Calculated properties

Calculations on C6H8BKN4 [No. 36] with r²SCAN and r²SCAN+rVV10 yield a refractive indices for light polarised (along a) of 1.634, a refractive indices for light polarised (along b) of 1.602 and a refractive indices for light polarised (along c) of 1.575.

Calculations on the barium silver niobium sulfide BaAgNbS4 [No. 11] with r²SCAN+rVV10 shifted to the HSE06 gap yield a refractive index at long wavelengths of 2.51, an electronic permittivity of 6.31, a refractive index at 589 nm of 2.75, a birefringence at long wavelengths of 0.152, a birefringence at 589 nm of 0.208 and a Abbe number of 6.4.

With HSE06 hybrid DFT, we obtain for ordered Ba0.75Sr0.25O [No. 221] a net moment of 0.00 μB/atom.

With r²SCAN+rVV10, we obtain for the Cs-Rb-Sc-Bi compound Cs2RbScBi2 [No. 72] an electron density of states mass of 0.36 m_e, an effective density of conduction states at 300 K of 5.4e+18 per cm³, a distance to the next conduction band of 0.21 eV, a hole mass of 0.70 m_e, a hole density of states mass of 1.2 m_e and an effective density of valence states at 300 K of 3.3e+19 per cm³.

Calculations on the magnesium zinc sulfide Mg2ZnS3 [No. 9] with DD-RSH-CAM with spin-orbit coupling yield a calculated excess of the least direct gap over the band gap by DD-RSH-CAM of 0.00 eV.

Calculations on C15H16N2O4S [No. 2] with HSE06 hybrid DFT yield a calculated least direct gap of 4.25 eV and a calculated band gap with spin-orbit coupling of 4.22 eV.

With r2SCAN meta-GGA, we obtain for LaRh3BAs [No. 63] a states at the Fermi level of 0.38 per eV per atom.

In the lab, Cd2GeO4 (amorphous) shows an electron mass of 0.33 m_e. With vdW-DF-C09, we obtain for cadmium orthogermanate [No. 139] a mean electron mass of 0.13 m_e.

Calculations on Zr4AsO2S [No. 187] with r2SCAN meta-GGA yield a density of 6.767 g/cm³, a mean distance to the nearest neighbour of 2.408 Å, a lattice constant a of 3.470 Å, a lattice constant c of 11.86 Å and a mean distance from the O site to its 6 nearest neighbours of 2.313 Å.

With HSE06 hybrid DFT, we obtain for the Ru-Rh-Ag compound RuRh2Ag [No. 123] a calculated band gap of 0.00 eV.

With r2SCAN meta-GGA, we obtain for ordered Hf0.5Zr0.5Cu2Al [No. 187] a reflectance (450 nm) of 51 %, a reflectance (550 nm) of 51 %, a reflectance (633 nm) of 49 % and a reflectance (650 nm) of 48 %.

Calculations on the barium magnesium germanide BaMgGe [No. 129] with r2SCAN meta-GGA yield a permittivity at 633 nm (ε1) of 18 and a permittivity at 633 nm (ε2) of 21.